First-principles data

Q: What does HSE06 give for Ni2FeSbO6 (R3, #146)?
A: The calculated E_gap is 3.35 eV.

Q: What does HSE06 give for PoO(TeO3) (C2/c, #15)?
A: The calculated E_gap is 3.75 eV.

Task: estimate the r²SCANh result for MgUHf22O24N16 (Pm, #6).
Answer: calculated E_gap 2.94 eV

Q: What does HSE06 give for rubidium manganese vanadium oxide (RbMnVO4) (P6_3, #173)?
A: The calculated E_gap is 3.68 eV.